First-principles data

Within r²SCAN, orthorhombic PrBO3 is found to have a highest phonon frequency of 1403 cm-1, a highest longitudinal phonon frequency at gamma of 1403 cm-1, a mean phonon frequency of 496 cm-1, a Debye temperature of the mean phonon frequency of 951 K, a widest phonon gap of 295 cm-1 and a zero point energy of 92.2 meV/atom.
ordered Cs0.75Na0.25Pb (Cmcm) was studied in r²SCAN, where its highest phonon frequency equals 191 cm-1, its highest longitudinal phonon frequency at gamma equals 191 cm-1, its mean phonon frequency equals 64 cm-1, its Debye temperature of the mean phonon frequency equals 122 K, its widest phonon gap equals 54 cm-1 and its zero point energy equals 11.8 meV/atom.
Within r²SCAN, LiPbP3O9 (P-1) is found to have a highest phonon frequency of 1329 cm-1, a highest longitudinal phonon frequency at gamma of 1329 cm-1, a mean phonon frequency of 495 cm-1, a Debye temperature of the mean phonon frequency of 950 K, a widest phonon gap of 97 cm-1 and a zero point energy of 92.0 meV/atom.
Within r2SCAN+rVV10, Cs2MnSnTe4 (Fddd) is found to have a highest phonon frequency of 213 cm-1, a mean phonon frequency of 90 cm-1, a Debye temperature of the mean phonon frequency of 172 K, a widest phonon gap of 22 cm-1, a zero point energy of 16.7 meV/atom and an isochoric specific heat at 298 K of 0.206 J/(g K).
Within r²SCAN, PrPS4 (I41/acd) is found to have a highest phonon frequency of 591 cm-1, a mean phonon frequency of 250 cm-1, a Debye temperature of the mean phonon frequency of 479 K, a widest phonon gap of 127 cm-1, a zero point energy of 46.4 meV/atom and an isochoric specific heat at 298 K of 0.429 J/(g K).
Within r²SCAN, KSbO2 (C2/c) is found to have a highest phonon frequency of 657 cm-1, a highest longitudinal phonon frequency at gamma of 657 cm-1, a mean phonon frequency of 263 cm-1, a Debye temperature of the mean phonon frequency of 505 K, a widest phonon gap of 38 cm-1 and a zero point energy of 48.9 meV/atom.
Bi2Hg3S2Cl8 (C2/m) was studied in r2SCAN+rVV10, where its highest phonon frequency equals 355 cm-1, its highest longitudinal phonon frequency at gamma equals 355 cm-1, its mean phonon frequency equals 141 cm-1, its Debye temperature of the mean phonon frequency equals 270 K, its widest phonon gap equals 9 cm-1 and its zero point energy equals 26.2 meV/atom.
Ba2LaRuO6 (C2/m) was studied in r²SCAN, where its highest phonon frequency equals 744 cm-1, its mean phonon frequency equals 270 cm-1, its Debye temperature of the mean phonon frequency equals 518 K, its widest phonon gap equals 114 cm-1, its zero point energy equals 50.2 meV/atom and its isochoric specific heat at 298 K equals 0.343 J/(g K).
orthorhombic GdInO3 was studied in r²SCAN, where its highest phonon frequency equals 628 cm-1, its highest longitudinal phonon frequency at gamma equals 625 cm-1, its mean phonon frequency equals 296 cm-1, its Debye temperature of the mean phonon frequency equals 568 K, its widest phonon gap equals 0 cm-1 and its zero point energy equals 55.1 meV/atom.
Within r2SCAN+U, SrMgNiF6 (P-31c) is found to have a highest phonon frequency of 536 cm-1, a highest longitudinal phonon frequency at gamma of 535 cm-1, a mean phonon frequency of 273 cm-1, a Debye temperature of the mean phonon frequency of 523 K, a widest phonon gap of 10 cm-1 and a zero point energy of 50.7 meV/atom.
Rb6Sn5I6F10 (C2/m) was studied in r2SCAN+rVV10, where its highest phonon frequency equals 466 cm-1, its highest longitudinal phonon frequency at gamma equals 465 cm-1, its mean phonon frequency equals 138 cm-1, its Debye temperature of the mean phonon frequency equals 264 K, its widest phonon gap equals 67 cm-1 and its zero point energy equals 25.6 meV/atom.
Within r²SCAN, Zr3GeO (Cmcm) is found to have a highest phonon frequency of 448 cm-1, a mean phonon frequency of 217 cm-1, a Debye temperature of the mean phonon frequency of 416 K, a widest phonon gap of 60 cm-1, a zero point energy of 40.3 meV/atom and an isochoric specific heat at 298 K of 0.311 J/(g K).
Within r²SCAN, Li2SeO4·H2O (P21) is found to have a highest phonon frequency of 3655 cm-1, a highest longitudinal phonon frequency at gamma of 3654 cm-1, a mean phonon frequency of 670 cm-1, a Debye temperature of the mean phonon frequency of 1286 K, a widest phonon gap of 1800 cm-1 and a zero point energy of 124.7 meV/atom.
FeB-type YPt was studied in r²SCAN, where its highest phonon frequency equals 188 cm-1, its mean phonon frequency equals 112 cm-1, its Debye temperature of the mean phonon frequency equals 214 K, its widest phonon gap equals 0 cm-1, its zero point energy equals 20.8 meV/atom and its isochoric specific heat at 298 K equals 0.171 J/(g K).
MgS (R3m) was studied in r²SCAN, where its highest phonon frequency equals 435 cm-1, its highest longitudinal phonon frequency at gamma equals 435 cm-1, its mean phonon frequency equals 248 cm-1, its Debye temperature of the mean phonon frequency equals 476 K, its widest phonon gap equals 15 cm-1 and its zero point energy equals 46.2 meV/atom. When MgS (NaCl type, Fm-3m) is measured, the zone-centre LO phonon is 430 cm⁻¹.
Within r²SCAN, BaZn(CN2)2 (Pbca) is found to have a highest phonon frequency of 2145 cm-1, a highest longitudinal phonon frequency at gamma of 2145 cm-1, a mean phonon frequency of 532 cm-1, a Debye temperature of the mean phonon frequency of 1020 K, a widest phonon gap of 709 cm-1 and a zero point energy of 98.9 meV/atom.
NaErS2 (R-3m) was studied in r²SCAN, where its highest phonon frequency equals 314 cm-1, its highest longitudinal phonon frequency at gamma equals 314 cm-1, its mean phonon frequency equals 181 cm-1, its Debye temperature of the mean phonon frequency equals 348 K, its widest phonon gap equals 0 cm-1 and its zero point energy equals 33.7 meV/atom.
Within r²SCAN, WMo3 (Fm-3m) is found to have a highest phonon frequency of 267 cm-1, a mean phonon frequency of 190 cm-1, a Debye temperature of the mean phonon frequency of 364 K, a widest phonon gap of 0 cm-1, a zero point energy of 35.3 meV/atom and an isochoric specific heat at 298 K of 0.197 J/(g K).
2H-LaBr2 was studied in r2SCAN+rVV10, where its highest phonon frequency equals 199 cm-1, its mean phonon frequency equals 107 cm-1, its Debye temperature of the mean phonon frequency equals 206 K, its widest phonon gap equals 0 cm-1, its zero point energy equals 20.0 meV/atom and its isochoric specific heat at 298 K equals 0.244 J/(g K).
LiBC (P6_3/mmc) was studied in r²SCAN, where its highest phonon frequency equals 1277 cm-1, its highest longitudinal phonon frequency at gamma equals 1277 cm-1, its mean phonon frequency equals 637 cm-1, its Debye temperature of the mean phonon frequency equals 1221 K, its widest phonon gap equals 0 cm-1 and its zero point energy equals 118.4 meV/atom.
Within r²SCAN, Mg(HSeO3)2 (P21/c) is found to have a highest phonon frequency of 3046 cm-1, a highest longitudinal phonon frequency at gamma of 3046 cm-1, a mean phonon frequency of 603 cm-1, a Debye temperature of the mean phonon frequency of 1157 K, a widest phonon gap of 1571 cm-1 and a zero point energy of 112.1 meV/atom.
Within r²SCAN, Zr3Ta2C5 (R-3m) is found to have a highest phonon frequency of 698 cm-1, a mean phonon frequency of 374 cm-1, a Debye temperature of the mean phonon frequency of 717 K, a widest phonon gap of 167 cm-1, a zero point energy of 69.5 meV/atom and an isochoric specific heat at 298 K of 0.267 J/(g K).
KSbO3-type Bi3Ru3O11 was studied in r²SCAN (remark: may be too low, without LO-TO splitting), where its highest phonon frequency equals 698 cm-1.
GeTeSe (C2/m) was studied in r2SCAN+rVV10, where its highest phonon frequency equals 293 cm-1, its mean phonon frequency equals 131 cm-1, its Debye temperature of the mean phonon frequency equals 251 K, its widest phonon gap equals 32 cm-1, its zero point energy equals 24.3 meV/atom and its isochoric specific heat at 298 K equals 0.256 J/(g K).